{"formula": "Mo3WIr2Cu2", "sg": "C222", "xc": "MACE-MPA-0 (machine-learned potential)", "volume of the unit cell [Å³]": 231.0, "number of formula units Z": 2, "volume per atom [Å³]": 14.44}
{"formula": "Zr7Cr", "sg": "Cmmm", "xc": "HSE06 hybrid DFT", "volume of the unit cell [Å³]": 349.3, "number of atoms in the cell": 16, "volume per atom [Å³]": 21.83}
{"formula": "Ni8Cu3Ga4Sn2Ge2", "sg": "Pm", "xc": "r2SCAN meta-GGA", "volume of the unit cell [Å³]": 261.2, "number of formula units Z": 1}
{"formula": "Na7Co2O6", "sg": "C2/c", "xc": "AM05", "volume of the unit cell [Å³]": 866.4, "number of formula units Z": 4, "volume per atom [Å³]": 14.44}
{"formula": "Fe2Rh5Cu", "sg": "I4/mmm", "xc": "r2SCAN meta-GGA", "volume of the unit cell [Å³]": 213.0, "number of formula units Z": 2}
{"formula": "Hf3PtS4Te4", "sg": "R3m", "xc": "DFT (PBEsol)", "volume of the unit cell (hexagonal axes) [Å³]": 917.2, "number of atoms in the cell": 36}
{"formula": "FeCoPd2", "sg": "Fm-3m", "xc": "DFT (PBEsol)", "volume of the unit cell (16 atoms) [Å³]": 210.2}
{"formula": "ordered Sn0.5Ge0.5", "sg": "Pmma", "xc": "DFT (PBE)", "volume of the unit cell (4 atoms) [Å³]": 121.6}
{"formula": "xenotime YPO4", "xc": "B3LYP", "volume of the unit cell (Z = 4) [Å³]": 293.0, "volume per atom [Å³]": 12.21}
{"formula": "ordered CdS0.5Se0.5", "sg": "P3m1", "xc": "DFT (PBE)", "volume of the unit cell (4 atoms) [Å³]": 113.4}
{"formula": "MoFe6Al5", "sg": "Cmmm", "xc": "r2SCAN meta-GGA", "volume of the unit cell [Å³]": 298.3, "number of atoms in the cell": 24}
{"formula": "ZnAl2S4", "sg": "R32", "xc": "r2SCAN meta-GGA", "volume of the unit cell (hexagonal axes) [Å³]": 1711, "number of atoms in the cell": 63}
{"formula": "Li2PtH6", "sg": "Fm-3m", "xc": "r2SCAN meta-GGA", "volume of the unit cell [Å³]": 299.5, "number of formula units Z": 4, "volume per atom [Å³]": 8.320}
{"formula": "RaMgSi", "sg": "P4/nmm", "xc": "r2SCAN meta-GGA", "volume of the unit cell (Z = 2) [Å³]": 180.1, "volume per atom [Å³]": 30.01}
{"formula": "Aurivillius-phase SrBi2Ta2O9", "sg": "Cmc21", "xc": "r²SCAN+rVV10", "volume of the unit cell [Å³]": 761.6, "number of formula units Z": 4}
{"formula": "AgSn4", "sg": "Ccce", "xc": "r2SCAN meta-GGA", "volume of the unit cell [Å³]": 513.2, "number of formula units Z": 4}
{"formula": "WCoRu3", "sg": "Cm", "xc": "DFT (PBEsol)", "volume of the unit cell [Å³]": 132.0, "number of atoms in the cell": 10}
{"formula": "Pd3AuSn2", "sg": "P-3m1", "xc": "PET-OMat-S (machine-learned potential)", "volume of the unit cell [Å³]": 107.1, "number of atoms in the cell": 6}
{"formula": "AuCu3O2", "sg": "R-3m", "xc": "DFT (PBEsol)", "volume of the unit cell (hexagonal axes) [Å³]": 248.6, "number of atoms in the cell": 18, "volume per atom [Å³]": 13.81}
{"formula": "Ag2CdSiSe2Te2", "sg": "Fmm2", "xc": "PET-MAD-S 1.6 (machine-learned potential)", "volume of the unit cell [Å³]": 914.9, "number of formula units Z": 4}
{"formula": "Hg2STe", "sg": "R3m", "xc": "DFT-LDA", "volume of the unit cell (hexagonal axes) [Å³]": 350.3, "number of formula units Z": 3}
{"formula": "Cs2PuCl6", "sg": "P-3m1", "xc": "DFT (PBEsol)", "volume of the unit cell (9 atoms) [Å³]": 283.6}
{"formula": "Ba2Ni2I", "sg": "P-6m2", "xc": "r2SCAN meta-GGA", "volume of the unit cell (5 atoms) [Å³]": 151.9}
{"formula": "Sr2ZrNbO6", "sg": "I4/m", "xc": "DFT-LDA", "volume of the unit cell [Å³]": 261.0, "number of formula units Z": 2}